Hf₂Ti₄In₂C (I4/mmm) was studied in PET-OMAD-S (machine-learned potential) (remark: doubtful: it relaxed to a cell whose proportions differ from the given one's by over 8%), where its unit-cell volume equals 308.4 Å³ and its number of formula units Z equals 2.

Within PET-MAD-S 1.6 (machine-learned potential), Ga₃PAsSb (P3m1) is found to have a unit-cell volume (Z = 2) of 286.3 Å³ and a volume per atom of 23.86 Å³.

Within HSE06, Ti₃Rh₃Pt₃CuPd₂ (P1̄) is found to have a unit-cell volume of 170.3 Å³ and a number of formula units Z of 1.

B3 LiCl was studied in rSCAN, where its unit-cell volume (8 atoms) equals 164.4 Å³.

Within RPBE, beta-Ti is found to have a unit-cell volume of 35.56 Å³ and a number of atoms in the cell of 2.

Within PBEsol, BeZnSe₂ (R3m) is found to have a unit-cell volume (hexagonal axes) of 234.9 Å³ and a number of atoms in the cell of 12.

Within r²SCAN, Ag2Au9Ge (P4/mmm) is found to have a unit-cell volume of 210.8 Å³, a number of formula units Z of 1 and a volume per atom of 17.57 Å³.

CaAuSi (C2/m) was studied in r²SCAN, where its unit-cell volume equals 243.4 Å³, its number of atoms in the cell equals 12 and its volume per atom equals 20.28 Å³.